| Compound | Space group | Functional | Superconducting pairing gap [meV] | London magnetic penetration depth [nm] | Coherence length ξ [nm] | Renormalized Sommerfeld coefficient γ0(1 + λep) [mJ/(K² mol of formula units)] | Density of states at the Fermi level for both spins [per eV per atom] | Intraband plasma frequency Ωp [eV] |
|---|---|---|---|---|---|---|---|---|
| ScTe4 | P4/mcc | PBEsol + SOC | 0.044 | 75 | 1900 | 6.0 | 0.36 | 3.1 |
| Rh₆SrSiAs₃ | #187 | r²SCAN | 0.024 | 68 | 2400 | 17 | 0.47 | 3.4 |